Crystal & Space group & System & Functional & Result & experiment \\
\hline
NaSrNb2O6F & I-4m2 & - & r²SCAN & m$_{h}$* (ab plane) 0.99 m_e & - \\
gamma-Ca$_{2}$SiO$_{4}$ & - & - & r²SCAN & first moment of the normalized calcium partial phonon density of states 230 cm⁻¹; first moment of the normalized silicon partial phonon density of states 581 cm⁻¹; first moment of the normalized oxygen partial phonon density of states 466 cm⁻¹ & - \\
CuBr & Fm-3m & - & r²SCAN & E$_{form}$ -0.18 eV atom⁻¹ & CuBr (F-43m): formation enthalpy -0.549 eV/atom (298 K) \\
CoGaCrO$_{4}$ & P4$_{1}$22, tetragonal & at 600 K & r2SCAN+U & frequency at 50% cumulative lattice thermal conductivity 68 cm⁻¹; frequency at 90% cumulative lattice thermal conductivity 128 cm⁻¹ & - \\